Computed values

1. In2Th3I14 in C2: r2SCAN+rVV10 net magnetic moment per f.u. 0.00 μ_B
2. RbFeCl3 in Pm-3m: DFT-PBEsol net magnetic moment per f.u. 0.00 μ_B
3. Sr2SiO4 in Cmc2_1: r2SCAN0 net magnetic moment per f.u. 0.00 μ_B
4. SrCaLuInTe4 in P2/m: DFT-r2SCAN net magnetic moment per f.u. 0.00 μ_B
5. BiFeO3 in P4mm: MGGAC net magnetic moment per f.u. 0.00 μ_B
6. K2Fe2SnSi5O16 in P1: r2SCAN+U net magnetic moment per f.u. 0.00 μ_B
7. KBeSb in P6_3/mmc: DFT-r2SCAN net magnetic moment per f.u. 0.00 μ_B
8. Mg3GeN in Pm-3m: DFT-PBEsol net magnetic moment per f.u. 0.00 μ_B
9. La2GdLuO6 in P2_1/c: DFT-r2SCAN (remark: the magnetic order is undecided) net magnetic moment per f.u. 7.0 μ_B
10. Pd4B in P6_3/mmc: DFT-r2SCAN net magnetic moment per f.u. 0.00 μ_B
11. Eu2MgZnAl6 in C222: DFT-r2SCAN (remark: another spin order may be lower) net magnetic moment per f.u. 14.03 μ_B
12. CaVSiO5 in Cc: DFT-r2SCAN net magnetic moment per f.u. 0.00 μ_B